First-principles data

crystal  symmetry  theory  remark  result
Cs4Mg2PbSn  Amm2  r2SCAN shifted to the HSE06 gap  -  refractive index at long wavelengths 3.25; electronic permittivity 10.6; refractive index at 589 nm 2.91; birefringence at long wavelengths 0.620; birefringence at 589 nm 1.205; onset of direct absorption at 1 per μm 0.94 eV
melt-quenched amorphous ZnO-Ga2O3-In2O3-SnO2 (molar ratio 51:20.3:10.5:18.3)  -  r2SCAN+rVV10  a learned potential made the glass  density 6.015 g/cm³; Young's modulus 111.462 GPa; mean coordination of the cations 4.895; mean bond length 2.011 Å; formation energy -1.777 eV/atom